Computed values

1. Rh2O3(II)-type diindium trioxide, chlorine replacing oxygen, Wyckoff position 8d at (0.15, 0.39, 0.4), chemical potential limit that minimizes the defect formation energy: r2SCAN with HSE06 band edges (remark: further charges may be stable) formation energy in the 0 charge state with the Fermi level at the valence band maximum 1.47 eV
2. ZnV₂O₂F₈ (P1̄): r2SCAN+rVV10 cv at 298 K 0.724 J/g·K